ruthenium (Ru)
functional: PBEsol+DMFT
Sommerfeld coefficient: 2.163 mJ/(mol K²)
measured: Sommerfeld coefficient 2.8 mJ/(mol K²) (A3)

InCo4Hf5 (space group P4/mmm)
functional: r2SCAN
E_hull: 29 meV per atom
cohesive energy: 5.67 eV per atom
density of states at the Fermi level: 0.49 per eV per atom
unenhanced Sommerfeld coefficient γ: 11.6 mJ/(mol K²)
mass per unit volume: 12.09 g/cc
formation energy per atom including spin-orbit coupling: -0.364 eV per atom

In2CuAgSe4 (space group I-42m)
functional: r²SCAN+rVV10
Cv(50 K): 84.8 J/(mol K)
Cv(100 K): 145.6 J/(mol K)
Cv(200 K): 182.4 J/(mol K)
Cv(298 K): 191.2 J/(mol K)
Cv(600 K): 197.6 J/(mol K)
Cv(1000 K): 199.2 J/(mol K)

Co10GeB3 (space group Fm-3m)
functional: r²SCAN+DMFT at 600 K with a fixed double counting
share of the density of states projected onto magnetic ions at the poorer gap edge in dynamical mean-field theory (0 if there is no gap or a wide band sets it): 0.00 %
electronic heat capacity coefficient by DMFT: 125 mJ/(mol K²)

Sr2GaAl3 (space group Pmm2)
functional: r2SCAN
E_hull: 18 meV per atom
cohesive energy: 3.23 eV per atom
density of states at the Fermi level: 0.45 per eV per atom
unenhanced Sommerfeld coefficient γ: 6.42 mJ/(mol K²)
mass per unit volume: 3.27 g/cc

Al3Ag3MoTi (space group Pmmm)
functional: PBEsol+DMFT
Sommerfeld coefficient: 17.728 mJ/(mol K²)

BiAgSr (space group P63/mmc)
functional: r²SCAN+rVV10
E_hull: 0.0 meV per atom
cohesive energy: 3.27 eV per atom
density of states at the Fermi level: 0.01 per eV per atom
unenhanced Sommerfeld coefficient γ: 0.06 mJ/(mol K²)
mass per unit volume: 7.58 g/cc
formation energy per atom including spin-orbit coupling: -0.693 eV per atom

Ir7CoFe4 (space group Cmmm)
functional: PBEsol+DMFT
remark: not the ground state
Sommerfeld coefficient: 101.57 mJ/(mol K²)

Mo2TiSiC4 (space group P3m1)
functional: PBEsol+DMFT
Sommerfeld coefficient: 4.648 mJ/(mol K²)

14H-silicon carbide (SiC)
functional: r2SCAN
bulk modulus at 0 K: 222 GPa
bulk modulus at 300 K: 221 GPa
heat capacity Cp at 300 K: 27.0 J/(mol K)
specific heat capacity at 300 K: 0.675 J/g·K
measured: SiC (α (6H), P63mc): heat capacity 27.6 J/(mol K) (single crystal); SiC (β (cubic), F-43m): bulk modulus 210 GPa

Ta3N2 (space group I4/mmm)
functional: PET-MAD, harmonic, on a structure that the potential relaxed and DFT didn't
ω_upper/ω_lower of the lowest phonon gap (MLIP, 1 if none): 2.08
zero-point energy from a machine-learned potential: 55.8 meV per atom
vibrational entropy at 298 K by a learned potential: 120.5 J/(mol K)

HfCu2Sr2S5 (space group C2/m)
functional: r2SCAN
Cv(50 K): 76 J/(mol K)
Cv(100 K): 151 J/(mol K)
Cv(200 K): 213 J/(mol K)
Cv(298 K): 232 J/(mol K)
Cv(600 K): 245 J/(mol K)
Cv(1000 K): 248 J/(mol K)

Pd20Mn3P6 (space group Fm-3m)
functional: r2SCAN
E_hull: 2 meV per atom
cohesive energy: 4.38 eV per atom
density of states at the Fermi level: 0.29 per eV per atom
unenhanced Sommerfeld coefficient γ: 20.0 mJ/(mol K²)
mass per unit volume: 9.53 g/cc

La2SrSi2 (space group P4/mbm)
functional: r2SCAN
E_hull: 18 meV per atom
cohesive energy: 4.45 eV per atom
density of states at the Fermi level: 0.38 per eV per atom
unenhanced Sommerfeld coefficient γ: 4.45 mJ/(mol K²)
mass per unit volume: 4.80 g/cc

Ni3Ti2As4 (space group P21/m)
functional: PET-MAD, harmonic, on a structure that the potential relaxed and DFT didn't
ω_upper/ω_lower of the lowest phonon gap (MLIP, 1 if none): 1
zero-point energy from a machine-learned potential: 34.7 meV per atom
vibrational entropy at 298 K by a learned potential: 270.9 J/(mol K)

ordered GaP0.5As0.25Sb0.25 (space group I-4)
functional: PBEsol
lowest optical phonon frequency at Γ (imaginary shown as negative): 73.29 cm^-1
αV/3 (300 K): 5.473 ×10⁻⁶ K⁻¹
overall Grueneisen parameter (T = 300 K): 0.696
isobaric heat capacity at 300 K: 45.66 J/(mol K)
third-law entropy at 298.15 K: 62.12 J/(mol K)

VRh (space group Pm-3m)
functional: PBEsol+DMFT
Sommerfeld coefficient: 27.96 mJ/(mol K²)

Ni2TbB2C (space group I4/mmm)
functional: r2SCAN
E_hull: 0.0 meV per atom
density of states at the Fermi level: 0.51 per eV per atom
unenhanced Sommerfeld coefficient γ: 7.20 mJ/(mol K²)
mass per unit volume: 7.96 g/cc

Ga2AgMg5 (space group Pbam)
functional: r2SCAN
E_hull: 43 meV per atom
cohesive energy: 2.26 eV per atom
density of states at the Fermi level: 0.34 per eV per atom
unenhanced Sommerfeld coefficient γ: 6.40 mJ/(mol K²)
mass per unit volume: 3.96 g/cc

Co2Ni3Ir (space group Cmmm)
functional: r2SCAN
E_hull: 15 meV per atom
cohesive energy: 5.10 eV per atom
density of states at the Fermi level: 0.58 per eV per atom
unenhanced Sommerfeld coefficient γ: 8.22 mJ/(mol K²)
mass per unit volume: 11.79 g/cc
formation energy per atom including spin-orbit coupling: -0.011 eV per atom

AgTi2 (space group I4/mmm), [100] axis strained uniaxially by -0.75%
functional: PBEsol+DMFT
Sommerfeld coefficient: 5.265 mJ/(mol K²)

RuLuB4 (space group Pbam)
functional: r2SCAN
E_hull: 0.0 meV per atom
cohesive energy: 6.59 eV per atom
density of states at the Fermi level: 0.14 per eV per atom
unenhanced Sommerfeld coefficient γ: 1.98 mJ/(mol K²)
mass per unit volume: 9.02 g/cc

Zn3WHf4 (space group P4/mmm)
functional: r2SCAN
E_hull: 45 meV per atom
cohesive energy: 4.91 eV per atom
density of states at the Fermi level: 0.45 per eV per atom
unenhanced Sommerfeld coefficient γ: 8.40 mJ/(mol K²)
mass per unit volume: 12.61 g/cc
formation energy per atom including spin-orbit coupling: -0.174 eV per atom

Al4MnZnSe8 (space group C2)
functional: r2SCAN
Cv(50 K): 104 J/(mol K)
Cv(100 K): 200 J/(mol K)
Cv(200 K): 288 J/(mol K)
Cv(298 K): 318 J/(mol K)
Cv(600 K): 340 J/(mol K)
Cv(1000 K): 346 J/(mol K)